Computed values

Q: What does DD-RSH-CAM give for interstitial H (H$_\text{i}$) in ScInO$_3$ (R-3)?
A: The transition level (+/-) above E$_v$ is 5.06 eV and the transition level (+/-) below E$_c$ is 0.86 eV.

Q: What does r²SCAN+rVV10 with HSE06 band edges give for the Zn vacancy (V$_\text{Zn}$) in Mg$_3$ZnSe$_4$ (P-43m)?
A: The double acceptor level (-/2-) above E$_v$ is 1.84 eV and the double acceptor level (-/2-) below E$_c$ is 1.41 eV.

Task: estimate the r²SCAN with HSE06 band edges result for the Ba vacancy (V$_\text{Ba}$) in Ba$_2$Mg(BO$_3$)$_2$ (R-3m) (remark: further charges may be stable).
Answer: double acceptor level (-/2-) above E$_v$ 1.49 eV and double acceptor level (-/2-) below E$_c$ 5.12 eV

Q: What does DFT-HSE06 give for La on Zr's site next to Mg on Zr's site in monoclinic ZrO2 (P21/c) (remark: the host may rearrange around La_Zr–Mg_Zr(0); the host may rearrange around La_Zr–Mg_Zr(-1))?
A: The acceptor ionization energy (0/-) is 0.95 eV and the acceptor level (0/-) below E$_c$ is 4.26 eV.

Task: estimate the DD-RSH-CAM result for interstitial H (H$_\text{i}$) in W$_2$SeS$_3$ (Pm).
Answer: donor level (+/0) above E$_v$ 1.21 eV, donor ionization energy (+/0) 0.36 eV, acceptor ionization energy (0/-) 1.29 eV and acceptor level (0/-) below E$_c$ 0.27 eV

Task: estimate the PBE0 result for a C–vacancy defect pair (C$_\text{Si}$–V$_\text{N}$) in beta-Si$_3$N$_4$ (P6$_3$/m) (remark: C_Si–v_N(-3) can rearrange into a lower defect; C_Si–v_N can rearrange into a lower defect).
Answer: triple acceptor level (2-/3-) above E$_v$ 5.15 eV

Q: What does r²SCAN+rVV10 with HSE06 band edges give for F at the Te position (F$_\text{Te}$) in kesterite Ag$_2$ZnSnTe$_4$?
A: The transition level (+/-) above E$_v$ is 0.37 eV and the transition level (+/-) below E$_c$ is 0.51 eV.

Q: What does DFT-HSE06 give for Si on N's site in K3P6N11 (P4132) (site 12d at 0.12 0.2 0.45) (remark: further charges may be stable)?
A: The transition level (3+/+) above E$_v$ is 0.08 eV, the transition level (3+/+) below E$_c$ is 5.32 eV, the donor level (+/0) above E$_v$ is 1.06 eV, the donor ionization energy (+/0) is 4.34 eV, the acceptor ionization energy (0/-) is 2.76 eV and the acceptor level (0/-) below E$_c$ is 2.64 eV.

Task: estimate the r²SCAN with HSE06 band edges result for C at the O position (C$_\text{O}$) in AgTaO$_3$ (R-3c) (remark: further charges may be stable).
Answer: transition level (4+/2-) above E$_v$ 2.44 eV and transition level (4+/2-) below E$_c$ 0.93 eV

Q: What does r²SCAN+rVV10 with HSE06 band edges give for C at the Sb position (C$_\text{Sb}$) in wurtzite AlSb?
A: The acceptor ionization energy (0/-) is 0.05 eV and the acceptor level (0/-) below E$_c$ is 1.59 eV.

Q: What does DFT-HSE06 give for F at the O position (F$_\text{O}$) in MgZnO$_2$ (Pmc2$_1$) (2a (0, 0.16, 0.62)) (remark: further charges may be stable)?
A: The donor level (+/0) above E$_v$ is 3.77 eV and the donor ionization energy (+/0) is 0.08 eV.

Q: What does r²SCAN with HSE06 band edges give for N at the Se position (N$_\text{Se}$) in Zn$_4$Se$_3$S (R3m) (3a (0, 0, 0.56))?
A: The acceptor ionization energy (0/-) is 0.11 eV and the acceptor level (0/-) below E$_c$ is 2.36 eV.

Task: estimate the DFT-HSE06 result for the As vacancy (V$_\text{As}$) in Be$_2$Ge$_2$As$_3$P (C2) (2a (0, 0.77, 0)).
Answer: donor level (+/0) above E$_v$ 0.51 eV, donor ionization energy (+/0) 0.82 eV, acceptor ionization energy (0/-) 0.82 eV and acceptor level (0/-) below E$_c$ 0.51 eV

Q: What does r²SCAN+rVV10 with HSE06 band edges give for Se on Br's site in Ba2AsSe3Br (Pnma) (remark: further charges may be stable)?
A: The acceptor ionization energy (0/-) is 0.48 eV and the acceptor level (0/-) below E$_c$ is 2.11 eV.

Task: estimate the DD-RSH-CAM result for Sn at the In position (Sn$_\text{In}$) in delafossite CuInO$_2$.
Answer: donor level (+/0) above E$_v$ 2.39 eV and donor ionization energy (+/0) 0.10 eV

Task: estimate the DFT-HSE06 result for the In vacancy (V$_\text{In}$) in Li$_2$In$_2$SiSe$_6$ (Cc) (4a (0.34, 0.07, 0.01)) (remark: further charges may be stable).
Answer: triple donor level (3+/2+) above E$_v$ 0.00 eV, triple donor level (3+/2+) below E$_c$ 2.46 eV, double donor level (2+/+) below E$_c$ 2.02 eV, transition level (+/-) above E$_v$ 1.05 eV and transition level (+/-) below E$_c$ 1.40 eV

Q: What does DD-RSH-CAM give for As at the Se position (As$_\text{Se}$) in ZrSe$_3$ (P2$_1$/m) (2e (0.61, 0.25, 0.83)) (remark: further charges may be stable)?
A: The transition level (3+/+) above E$_v$ is 0.05 eV, the transition level (3+/+) below E$_c$ is 1.05 eV, the donor level (+/0) above E$_v$ is 0.19 eV, the donor ionization energy (+/0) is 0.91 eV, the acceptor ionization energy (0/-) is 0.63 eV and the acceptor level (0/-) below E$_c$ is 0.47 eV.

Task: estimate the DFT-HSE06 result for interstitial H (H$_\text{i}$) in fibrous red P (P-1).
Answer: transition level (+/-) above E$_v$ 1.61 eV and transition level (+/-) below E$_c$ 0.74 eV

Q: What does PBE0 give for a Ge–S defect pair (Ge$_\text{Si}$–S$_\text{O}$) in α-quartz SiO$_2$ (P3$_2$21) (remark: the host may rearrange around Ge_Si–S_O(-2))?
A: The double acceptor level (-/2-) above E$_v$ is 7.28 eV.

Q: What does r²SCAN+rVV10 with HSE06 band edges give for In at the Cd position (In$_\text{Cd}$) in wurtzite CdTe (remark: further charges may be stable)?
A: The transition level (+/-) above E$_v$ is 1.59 eV and the transition level (+/-) below E$_c$ is 0.02 eV.

Task: estimate the DD-RSH-CAM result for the O vacancy (V$_\text{O}$) in Sr$_8$PtSi$_2$O$_{14}$ (C2) (4c position, (x, y, z) = (0.04, 0.5, 0.76)) (remark: further charges may be stable).
Answer: donor level (+/0) above E$_v$ 1.96 eV and donor ionization energy (+/0) 4.05 eV

Task: estimate the r²SCAN with HSE06 band edges result for Br on Se's site in AgScSe2 (P-3m1).
Answer: donor level (+/0) above E$_v$ 1.50 eV and donor ionization energy (+/0) 0.02 eV

Task: estimate the DFT-r2SCAN result for Rh at the Mg position (Rh$_\text{Mg}$) in AlMgO glass (atomic ratio Al:Mg:O = 28.6:14.3:57.1) (avg. over sites) (remark: the same calculation in HSE06 failed its lab check; a learned potential made the glass).
Answer: double donor level (2+/+) above E$_v$ 0.11 eV, donor level (+/0) above E$_v$ 1.75 eV and acceptor ionization energy (0/-) 2.93 eV

Q: What does DFT-r2SCAN give for an As–F defect pair (As$_\text{Si}$–F$_\text{i}$) in zinc blende SiGe (atomically ordered alloy) (remark: As_Si–F_i(+2) can rearrange into a lower defect)?
A: The transition level (2+/0) above E$_v$ is -0.19 eV.

Task: estimate the PBE0 result for a Si–vacancy defect pair (Si$_\text{Hf}$–V$_\text{Hf}$) in HfO$_2$ (Pca2$_1$) (remark: the host may rearrange around Si_Hf–v_Hf(0); the host may rearrange around Si_Hf–v_Hf(-2)).
Answer: transition level (0/2-) above E$_v$ 2.15 eV

Task: estimate the r²SCAN with HSE06 band edges result for As at the Ge position (As$_\text{Ge}$) in Ge(SeO$_3$)$_2$ (Pa-3).
Answer: transition level (+/-) above E$_v$ 3.64 eV and transition level (+/-) below E$_c$ 1.45 eV

Q: What does DFT-HSE06 give for O vacancy in α-TeO2 (P41212) (remark: further charges may be stable)?
A: The transition level (2+/0) above E$_v$ is 1.92 eV and the transition level (2+/0) below E$_c$ is 2.24 eV.

Q: What does DFT-HSE06 give for a Be–Ca defect pair (Be$_\text{Al}$–Ca$_\text{Al}$) in AlN (remark: the host may rearrange around Be_Al–Ca_Al(+2); the host may rearrange around Be_Al–Ca_Al(+1))?
A: The double donor level (2+/+) above E$_v$ is 0.08 eV and the double donor level (2+/+) below E$_c$ is 5.51 eV.

Task: estimate the DFT-HSE06 result for a Mn–Si defect pair (Mn$_\text{Ga}$–Si$_\text{Ga}$) in GaN.
Answer: double donor level (2+/+) above E$_v$ 0.42 eV, double donor level (2+/+) below E$_c$ 2.78 eV, donor level (+/0) above E$_v$ 1.19 eV and donor ionization energy (+/0) 2.00 eV

Task: estimate the r²SCAN with HSE06 band edges result for Tb at the Ba position (Tb$_\text{Ba}$) in barium tetragermanate-type BaSi$_4$O$_9$ (P321) (remark: 4f levels left out).
Answer: donor level (+/0) above E$_v$ 4.68 eV and donor ionization energy (+/0) 1.77 eV

Q: What does DFT-HSE06 give for Li at the Ca position (Li$_\text{Ca}$) in Ba$_3$CaSi$_2$ (Ibam)?
A: The acceptor ionization energy (0/-) is 0.00 eV and the acceptor level (0/-) below E$_c$ is 0.34 eV.

Task: estimate the r²SCAN with HSE06 band edges result for the Te vacancy (V$_\text{Te}$) in Mg$_3$TeO$_6$ (R-3) (Wyckoff position 3b at (0, 0, 0.5)).
Answer: transition level (3-/4-) above E$_v$ 4.29 eV, transition level (3-/4-) below E$_c$ 0.81 eV, transition level (4-/5-) above E$_v$ 4.75 eV and transition level (4-/5-) below E$_c$ 0.35 eV